Simulation summary

Calculations on SnPb2SiAs4 (space group I-4) with MS0 yield a volume of the conventional unit cell (16 atoms) of 444.3 Å³. With r2SCAN+U, we obtain for Mo2Si4O23P4 (space group P-1) a unit cell volume of 457.1 Å³ and a number of atoms in the cell of 33. Calculations on Zn4Se3S (space group Pm-3m) with CHGNet 0.3.0 (machine-learned potential) yield a conventional cell volume of 148.1 Å³ and a number of atoms in the cell of 8. Calculations on BiIn2Te (space group R-3m) with HSE06 yield a conventional cell volume (hexagonal axes) of 361.2 Å³ and a number of atoms in the cell of 12.